* Ni<sub>3</sub>Cu (space group I4/mmm): DFT (r2SCAN) real dielectric function ε<sub>1</sub>(633 nm) -13, optical dielectric constant (imaginary part, 633 nm) 18
* W4Mo3 (space group I4/mmm): DFT (r2SCAN) mean atomic volume 15.8 Å³/atom
* aphthitalite (K<sub>3</sub>Na(SO<sub>4</sub>)<sub>2</sub>): hybrid DFT (HSE06) electronic contribution to the dielectric constant 2.23, refr. index 1.49, optical anisotropy Δn 0.012, reflectance R (hν < E<sub>g</sub>) 0.039, clamped-ion polarisability 14.1 Å³ per formula unit; vs observed: refractive index = 1.499 (glaserite, at 589 nm, along c, 298 K), size of the birefringence = 0.006 (glaserite)
* magnesium oxide (100)/titanium dioxide (100) [P4<sub>2</sub>/mnm] junction: r2SCAN+rVV10 work of separation 0.93 J/m^2, closest approach of atoms across the junction 1.98 Å, interfacial dipole -2.55 eV
* Hf<sub>3</sub>VNi<sub>4</sub> (space group P4/mmm): DFT (r2SCAN) DOS near E<sub>F</sub> (about ±0.2 eV) 0.794 states/eV per atom, spin polarization around the Fermi energy -0.74 %, maximum local spin moment 1.695 μ_B
* Mo<sub>15</sub>S<sub>19</sub> (space group P6<sub>3</sub>/m), neutral vacancy on the S sublattice (V<sub>S</sub>), 4e (0, 0, 0.16), S-rich environment: DFT (r2SCAN) ΔE<sub>f</sub> without atomic relaxation 2.83 eV
* Pd<sub>3</sub>Pt<sub>2</sub>Al (space group Cmmm): DFT (r2SCAN) V<sub>zz</sub> at the Al nucleus -0.52 ×10²¹ V/m², quadrupole asymmetry parameter for aluminum 0.88, Al quadrupolar coupling constant C<sub>Q</sub> (absolute value) 1.84 MHz, frequency of the uppermost Al NQR line 0.497 MHz
* Ca<sub>3</sub>V<sub>2</sub>O<sub>7</sub> (space group I4/mmm): PBEsol+DMFT maximum PM-phase persistent d-shell moment 0.393 μ_B, largest unscreened (instantaneous) d-shell local moment 1.569 μ_B, mass enhancement m*/m 1.624
* Ca<sub>3</sub>Rh<sub>2</sub>P<sub>3</sub> (space group Cmcm): DFT (r2SCAN) interband contribution to ε<sub>2</sub> at 3 eV 7.7, interband contribution to ε<sub>2</sub> at 5 eV 7.1
* wurtzite ZnTe (space group P63mc), electrons: HSE06+SOC maximum PF/τ at 300 K with a Seebeck coefficient of at least 100 μV/K in magnitude 1.9 ×10¹⁰ W/(m K² s), maximum PF/τ at 600 K with a Seebeck coefficient of at least 100 μV/K in magnitude 67 ×10¹⁰ W/(m K² s)
* BaZnGe (space group P6<sub>3</sub>/mmc): DFT (r2SCAN) ⟨ε<sub>2</sub>^inter⟩ (800–2500 nm) 13
* SrPd<sub>3</sub>Hf<sub>4</sub>O<sub>12</sub> (space group Im-3): hybrid DFT (HSE06) calculated lowest direct bandgap 2.98 eV, calculated band gap in the presence of spin-orbit coupling 2.98 eV, calculated direct band gap with SOC 2.98 eV
* Ni<sub>3</sub>AgIn<sub>4</sub> (space group Im-3m): LAK (remark: doubtful) DOS near E<sub>F</sub> (about ±0.4 eV) 0.425 states/eV per atom
* RbSm<sub>2</sub>CuS<sub>4</sub> (space group Cmcm): r2SCAN+rVV10 (remark: 4f moments left out) net magnetic moment μ 0.00 μB per atom
* Pb<sub>3</sub>FeF<sub>9</sub>·H<sub>2</sub>O (space group P-1): r2SCAN+U pressure derivative of the band gap -62.5 meV/GPa, calculated hydrostatic deformation potential of the gap (dE_g/dlnV) 3.18 eV, calculated a<sub>V</sub> (lowest direct gap) 3.07 eV, d ln μ/d ln V of the magnetic moment μ 0.01, bulk modulus under hydrostatic loading 50.8 GPa
* BN (space group F-43m), C on N's site next to O on N's site: DFT (r2SCAN) (+1/0) level relative to the valence band maximum -0.07 eV
* amorphous Ga<sub>17</sub>As<sub>50</sub>Te<sub>33</sub> (at.%): r2SCAN with HSE06's shift (remark: a learned potential made the glass; this method failed a lab check: Tauc gap, between like materials) calculated Tauc band gap 0.814 eV
* Bi<sub>2</sub>Te<sub>3</sub> (space group Fmm2): r2SCAN shifted to the HSE06 gap+SOC calculated blueshift of the absorption onset from the bandgap 0.02 eV, photon energy hν at the 10 per micron onset of direct absorption 1.01 eV, coefficient of direct absorption for 589 nm light 76 per μm, photovoltaic efficiency limit of a 0.5 μm film from direct optical transitions 3.5 %
* ZrSnPtSe6 (space group Cm): HSE06+D3(BJ) (remark: doubtful) conduction-band effective mass 0.60 m_e
* Ag<sub>2</sub>BiInS<sub>4</sub> (space group Pmn2<sub>1</sub>), at 300 kelvin: r2SCAN+rVV10 median group speed of heat-carrying modes in the direction of poorest heat conduction 0.89 km/s, median relaxation time τ of the heat carriers in the most thermally resistive direction 8.2 ps
* Na<sub>4</sub>SiS<sub>4</sub> (space group P-42<sub>1</sub>c): DFT (r2SCAN) E(VB) − E(VB−1) 0.00 eV
* DyPS4 (space group I4_1/acd, No. 142), Dy_i: hybrid DFT (HSE06) (remark: 4f levels left out) (+3/+1) level relative to the valence band maximum 1.84 eV, (+3/+1) level's depth below the conduction band minimum 1.37 eV
* TaSn<sub>2</sub>PtSe<sub>8</sub> (space group Pm), sheet, layer count 1: rVV10 energy of cleavage 0.39 J/m^2
* C<sub>3</sub>H<sub>3</sub>NOS<sub>2</sub> (space group P2<sub>1</sub>/c): r2SCAN+rVV10 conduction-band effective mass 3.80 m_e